DFT results

Ni2Ag2In5Bi (P3m1), pressure: 1.5 GPa
functional: DFT (r2SCAN)
volume strain εV: -2.120 %

Ta2Nb2CN (P3m1)
functional: HSE12s+SOC
density of electronic states g(E) within roughly 0.2 eV on either side of the Fermi level: 0.322 states/eV per atom